LAK run on MgSc2Si2 (P4/mbm) finished: volume of the conventional unit cell = 187.3 Å³, number of atoms in the cell = 10
r2SCAN+rVV10 run on CuCoIn2Se5 (P1) finished: unit-cell volume = 1659 Å³, number of atoms in the cell = 72
PBEsol run on TiWN (P4/nmm) finished: cell volume (6 atoms) = 70.36 Å³
PET-MAD-S 1.6 (machine-learned potential) run on YSc5N6 (P-3m1) finished: unit cell volume (Z = 1) = 141.6 Å³, volume per atom = 11.80 Å³
PET-OMAD-S (machine-learned potential) run on Ti5Ru3 (P4/mmm) finished: unit-cell volume (Z = 1) = 116.7 Å³, volume per atom = 14.58 Å³
r²SCAN run on Ba2Pt3AgSi4 (P-4m2) finished: volume of the unit cell = 200.1 Å³, number of atoms in the cell = 10
r²SCAN run on KPN2 (I-42d) finished: volume of the conventional unit cell = 198.2 Å³, number of atoms in the cell = 16, volume per atom = 12.39 Å³
optB88-vdW run on Zr4TiCu (P4/mmm) finished: cell volume (Z = 1) = 120.5 Å³
r²SCAN run on chalcopyrite silver gallium disulfide finished: unit cell volume (16 atoms) = 344.3 Å³
r²SCAN run on Au2Cu3 (I4/mmm) finished: unit cell volume (Z = 2) = 139.4 Å³
r²SCAN run on Fe2MoAl (Fm-3m) finished: volume of the conventional unit cell (16 atoms) = 207.5 Å³
r²SCAN run on LaCuSb (I41md) finished: unit cell volume = 298.4 Å³, number of formula units Z = 4
OFR2 run on V4AlGa (Cmmm) finished: volume of the conventional unit cell = 164.1 Å³, number of formula units Z = 2
GFN1-xTB (tight binding) run on Ga3AlP4 (Amm2) finished: unit cell volume = 355.4 Å³, number of atoms in the cell = 16
r²SCAN run on Ac2HgO4 (C2/m) finished: unit cell volume (Z = 4) = 547.4 Å³
r²SCAN run on CsPo (P63/mmc) finished: volume of the unit cell (Z = 2) = 225.9 Å³, volume per atom = 56.46 Å³
PBE run on CsRbH2 (R-3m) finished: unit cell volume (hexagonal axes) = 365.1 Å³, number of formula units Z = 3, volume per atom = 30.43 Å³
r²SCAN run on PbO2 (Pnma) finished: unit cell volume = 160.9 Å³, number of formula units Z = 4
r2SCAN+rVV10 run on K2Tl3GaI6 (C2/m) finished: unit cell volume (24 atoms) = 987.6 Å³, volume per atom = 41.15 Å³
r²SCAN run on La2Os2Rh3B4 (Fmmm) finished: cell volume V = 633.6 Å³, number of formula units Z = 4
PBE run on scandium sesquioxide (R-3c) finished: unit cell volume (hexagonal axes, 30 atoms) = 356.9 Å³
r2SCAN+D3(BJ)-ATM run on InGa3P4 (Amm2) finished: unit-cell volume = 360.2 Å³, number of formula units Z = 2, volume per atom = 22.51 Å³
HSE06 run on copper(I) orthovanadate (Pmn21) finished: volume of the unit cell (16 atoms) = 188.3 Å³
PBE0 run on La3AuS6 (P-1) finished: unit cell volume (Z = 1) = 259.5 Å³
PBEsol run on TiMoN (I41md) finished: cell volume V (12 atoms) = 141.9 Å³, volume per atom = 11.82 Å³
LAK run on permingeatite (Cu3SbSe4) finished: unit cell volume (Z = 2) = 384.8 Å³
rev-vdW-DF2 run on SbP3S6 (Pmc21) finished: unit cell volume (20 atoms) = 424.7 Å³
PET-OMat-S+D3(BJ) (machine-learned potential) run on BClBrI (P21/m) finished: volume of the conventional unit cell (8 atoms) = 262.0 Å³, volume per atom = 32.75 Å³
r2SCAN+U run on chromium(III) tantalate (P2/m) finished: unit cell volume (Z = 5) = 348.3 Å³
r²SCAN run on YRu2OsB2 (Cmmm) finished: conventional cell volume = 157.9 Å³, number of formula units Z = 2
vdW-DF3-opt2 run on Ti2RhAl8 (P4/mmm) finished: unit cell volume (Z = 1) = 174.8 Å³, volume per atom = 15.89 Å³
r²SCAN run on NbWV2Ge2 (P4mm) finished: cell volume (6 atoms) = 89.24 Å³, volume per atom = 14.87 Å³